First-principles data

Formula  Symmetry  Functional  Result
Cu3Tl2In2Ga8  I4/mmm, no. 139  DFT (r2SCAN)  ω_log (r2SCAN) 6.6 meV; r2SCAN London penetration depth λ_L in the clean limit 41 nm; ξ_0 (clean limit, r2SCAN) 216 nm; superconducting gap variation over the Fermi surface (r2SCAN) 37 %; r2SCAN product λ⟨ω²⟩ of EPC constant and mean square phonon frequency 107 meV²
Hf2IrSi2  P4/mbm, no. 127  DFT (r2SCAN)  ω_log (r2SCAN) 18.0 meV; r2SCAN product λ⟨ω²⟩ of EPC constant and mean square phonon frequency 222 meV²
LiAu2Sn  Pmmn, no. 59  DFT (r2SCAN)  ω_log (r2SCAN) 7.4 meV; r2SCAN London penetration depth λ_L in the clean limit 40 nm; ξ_0 (clean limit, r2SCAN) 1381 nm; r2SCAN product λ⟨ω²⟩ of EPC constant and mean square phonon frequency 72 meV²
YAlSi2  P-3m1, no. 164  DFT (r2SCAN)  ω_log (r2SCAN) 20.5 meV; r2SCAN London penetration depth λ_L in the clean limit 56 nm; ξ_0 (clean limit, r2SCAN) 2706 nm; r2SCAN product λ⟨ω²⟩ of EPC constant and mean square phonon frequency 299 meV²
1T-CoTe2  -  DFT (r2SCAN)  ω_log (r2SCAN) 10.8 meV; r2SCAN London penetration depth λ_L in the clean limit 54 nm; ξ_0 (clean limit, r2SCAN) 814 nm; r2SCAN product λ⟨ω²⟩ of EPC constant and mean square phonon frequency 117 meV²
Li2CuSi2  I4_1/amd, no. 141  DFT (r2SCAN)  ω_log (r2SCAN) 27.6 meV; r2SCAN product λ⟨ω²⟩ of EPC constant and mean square phonon frequency 326 meV²
Nb6RhIn  Pm-3, no. 200  DFT (r2SCAN)  ω_log (r2SCAN) 13.8 meV; r2SCAN London penetration depth λ_L in the clean limit 94 nm; ξ_0 (clean limit, r2SCAN) 8 nm; superconducting gap variation over the Fermi surface (r2SCAN) 29 %; r2SCAN product λ⟨ω²⟩ of EPC constant and mean square phonon frequency 360 meV²
La6PbBi  Fm-3m  DFT (r2SCAN)  ω_log (r2SCAN) 6.1 meV; r2SCAN London penetration depth λ_L in the clean limit 74 nm; ξ_0 (clean limit, r2SCAN) 26 nm; superconducting gap variation over the Fermi surface (r2SCAN) 22 %; r2SCAN product λ⟨ω²⟩ of EPC constant and mean square phonon frequency 75 meV²; clean-limit depairing current density 71 MA/cm²